First-principles data

Formula & Space group & Theory & ΔE$_{hull}$ [meV per atom] & Atomisation energy per atom [eV/atom] & Total DOS at the Fermi energy [per eV per atom] & Unrenormalized Sommerfeld coefficient γ$_{0}$ [mJ/(mol K²)] & ρ [g/cm3] \\
\hline
cubic Al$_{4}$Cu$_{4}$Ba$_{3}$ & I$\bar{4}$3m & r2SCAN meta-GGA & 127 & 3.42 & 1.07 & 27.7 & 4.99 \\